Simulation summary

According to r2SCAN+rVV10, orthorhombic Bi2Te3 (Pnma, No. 62) has a unit cell volume of 702.0 Å³ and a number of formula units Z of 4.
According to DFT (PBEsol), monoclinic In2Cs2As2O (C2/m, No. 12) has a unit cell volume of 406.8 Å³ and a number of formula units Z of 2.
According to BLYP, tetragonal RhWZr2 (P4/mmm, No. 123) has a unit cell volume of 76.53 Å³, a number of atoms in the cell of 4 and a volume per atom of 19.13 Å³.
According to rMS-RPBEl, orthorhombic Ag2KAsO4 (I222, No. 23) has a unit cell volume of 271.6 Å³ and a number of atoms in the cell of 16.
According to DFT (PBEsol), monoclinic SnSi3O8 (C2/m, No. 12) has a unit cell volume (24 atoms) of 213.5 Å³.
At the DFT (r2SCAN) level, Au8Ge3Bi3 (C2/m) shows a unit cell volume of 608.4 Å³ and a number of formula units Z of 2.
At the r2SCAN+U level, triclinic Mn2CuF6 (P-1, No. 2) shows a unit cell volume of 225.9 Å³, a number of atoms in the cell of 18 and a volume per atom of 12.55 Å³.
At the r2SCAN+D3(BJ) level, triclinic SiGe3S8 (P1, No. 1) shows a unit cell volume of 287.1 Å³, a number of formula units Z of 1 and a volume per atom of 23.93 Å³.
At the DFT (PBEsol) level, rhombohedral InAg (R-3m, No. 166) shows a unit cell volume (hexagonal axes, 6 atoms) of 119.1 Å³.
According to rVV10, triclinic Ge2SSe (P1, No. 1) has a unit cell volume of 378.9 Å³ and a number of formula units Z of 4.
At the DFT (r2SCAN) level, rhombohedral CaSrNI (R-3m, No. 166) shows a unit cell volume (hexagonal axes, Z = 6) of 598.7 Å³.
According to SCAN+rVV10, orthorhombic MoTa2Nb3 (Amm2, No. 38) has a unit cell volume of 206.5 Å³, a number of formula units Z of 2 and a volume per atom of 17.21 Å³.
According to DFT (r2SCAN), rock-salt HfN has a unit cell volume (8 atoms) of 92.66 Å³ and a volume per atom of 11.58 Å³.
At the DFT (PBE) level, corundum-type In2S3 shows a unit cell volume (hexagonal axes, 30 atoms) of 684.1 Å³.
At the DFT (r2SCAN) level, tetragonal Sn2Pd8Te (I4/mmm, No. 139) shows a unit cell volume of 374.4 Å³ and a number of formula units Z of 2.
At the r2SCAN+SOC level, tetragonal GaAu2Y3 (P4/mmm, No. 123) shows a unit cell volume of 137.3 Å³ and a number of formula units Z of 1.
At the DFT (r2SCAN) level, LiSr4Tl12 (Im-3m) shows a unit cell volume (Z = 2) of 1001 Å³.
At the SOGGA level, orthorhombic In4IrPdLa2 (Amm2, No. 38) shows a unit cell volume (16 atoms) of 360.7 Å³ and a volume per atom of 22.54 Å³.
According to DFT (PBEsol), rhombohedral RbClF2 (R-3m, No. 166) has a unit cell volume (hexagonal axes) of 311.1 Å³ and a number of atoms in the cell of 12.
At the MS1 level, cubic SnPu (Fm-3m, No. 225) (remark: not the ground state) shows a unit cell volume (Z = 4) of 237.9 Å³.
At the PET-MAD-S 1.6 (machine-learned potential) level, ZrZn3 (Fm-3m) shows a unit cell volume (16 atoms) of 255.6 Å³.
At the DFT (r2SCAN) level, V3Sc2Na3O12 garnet shows a unit cell volume (160 atoms) of 1987 Å³.
According to DFT (r2SCAN), ZnInGaSe3Te (P1) has a unit cell volume of 194.3 Å³ and a number of formula units Z of 1.
At the r2SCAN+SOC level, orthorhombic AuRa2O3 (Immm, No. 71) shows a unit cell volume of 237.8 Å³ and a number of formula units Z of 2.